MS1 predicts that hexagonal Ta3B2S (P63/mmc) has a cell volume V (Z = 2) of 158.8 Å³.
PET-MAD-S 1.6 (machine-learned potential) gives Ag2AlF5 (P4/mmm) a cell volume V of 109.9 Å³, a number of formula units Z of 1 and a volume per atom of 13.74 Å³.
r2SCAN+rVV10 gives tetragonal Fe4Co5 (I4/mmm) a unit cell volume (Z = 2) of 201.8 Å³.
MACE-MPA-0 (machine-learned potential) predicts that Ni2GeSi (Pmc21) has a cell volume (8 atoms) of 102.9 Å³ and a volume per atom of 12.87 Å³.
DFT (PBEsol) predicts that CSi9 (I-4) has a volume of the conventional unit cell of 351.5 Å³ and a number of atoms in the cell of 20.
DFT-LDA predicts that cubic perovskite cesium cadmium fluoride (Pm-3m) has a conventional cell volume of 83.88 Å³ and a number of atoms in the cell of 5.
DFT-LDA gives monoclinic Ge2SSe (P21/m) a cell volume V of 163.1 Å³, a number of formula units Z of 2 and a volume per atom of 20.39 Å³.
r2SCAN meta-GGA gives Sm2O3 (P6322) a unit cell volume (10 atoms) of 167.4 Å³.
r2SCAN meta-GGA predicts that tetragonal Ni6GaSi (P4/mmm) has a unit cell volume of 85.92 Å³ and a number of formula units Z of 1.
MACE-MPA-0 (machine-learned potential) gives rhombohedral Zr4CuC2N (R-3m) a unit cell volume (hexagonal axes) of 342.9 Å³, a number of atoms in the cell of 24 and a volume per atom of 14.29 Å³.
r2SCAN meta-GGA predicts that rhombohedral BaAl2TiO6 (R32) has a unit cell volume (hexagonal axes) of 322.5 Å³ and a number of formula units Z of 3.
PBE+U gives orthorhombic SrCrBO4 (Ccc2) a cell volume V of 883.1 Å³ and a number of formula units Z of 8.
r2SCAN meta-GGA gives orthorhombic C3Hf3N8 (Imm2) a unit cell volume of 286.2 Å³ and a number of atoms in the cell of 28.
r2SCAN+rVV10 predicts that orthorhombic TiOCl2 (titanium oxydichloride) (Imm2) has a volume of the unit cell (Z = 2) of 154.4 Å³.
MACE-MPA-0 (machine-learned potential) gives orthorhombic MgAl (Imma) a volume of the unit cell (Z = 8) of 310.7 Å³.
r2SCAN meta-GGA predicts that hexagonal Ti4GaC2 (P63/mmc) has a unit cell volume (14 atoms) of 188.0 Å³ and a volume per atom of 13.43 Å³.
r2SCAN meta-GGA predicts that trigonal ScRu3Au (P-3m1) has a unit cell volume of 160.0 Å³, a number of formula units Z of 2 and a volume per atom of 16.00 Å³.
DFT (PBEsol) gives monoclinic CoPt2Ni3 (Cm) a unit-cell volume (Z = 2) of 146.2 Å³ and a volume per atom of 12.18 Å³.
vdW-DF3-opt2 predicts that monoclinic BaCaNi (P21/m) has a unit cell volume of 199.0 Å³ and a number of formula units Z of 2.
MACE-MPA-0 (machine-learned potential) gives L10 FePt (P4/mmm) a cell volume V of 28.16 Å³ and a number of formula units Z of 1.
DFT (PBE) gives cubic PtTl4 (Im-3m) a unit-cell volume of 308.4 Å³ and a number of formula units Z of 2.
r2SCAN meta-GGA predicts that hexagonal LaAg5 (P6/mmm) has a cell volume V of 127.4 Å³, a number of formula units Z of 1 and a volume per atom of 21.23 Å³.
optB88-vdW predicts that hexagonal Ta2CN (P-6m2) has a unit cell volume (Z = 1) of 44.74 Å³.
SevenNet-l3i5 (machine-learned potential) predicts that tetragonal Hf3AuCu2 (P4/mmm) has a cell volume V of 108.1 Å³ and a number of atoms in the cell of 6.
DFT (PBEsol) gives monoclinic Cu2CdSnSe3Te (Cm) a volume of the conventional unit cell of 405.0 Å³ and a number of atoms in the cell of 16.
r2SCAN meta-GGA gives cubic Ti4C3O (Pm-3m) a cell volume (8 atoms) of 80.05 Å³ and a volume per atom of 10.01 Å³.
r2SCAN meta-GGA predicts that monoclinic Y4CoSi2 (C2/m) has a unit-cell volume of 655.5 Å³ and a number of atoms in the cell of 28.
r2SCAN meta-GGA predicts that orthorhombic TaW (Cmmm) has a cell volume (4 atoms) of 67.13 Å³.
DFT (PBEsol) predicts that tetragonal La4YSn3 (I4/mcm) has a unit cell volume of 961.3 Å³, a number of formula units Z of 4 and a volume per atom of 30.04 Å³.
r2SCAN meta-GGA predicts that rhombohedral Ti4CN3 (R-3m) has a conventional cell volume (hexagonal axes, Z = 3) of 232.4 Å³ and a volume per atom of 9.684 Å³.
r2SCAN meta-GGA gives tetragonal ZrTaN (P4/nmm) a cell volume V of 86.76 Å³ and a number of formula units Z of 2.
PET-OMat-S (machine-learned potential) predicts that orthorhombic V2S5 (divanadium pentasulfide) (Cmmm) has a cell volume V of 308.5 Å³, a number of atoms in the cell of 14 and a volume per atom of 22.03 Å³.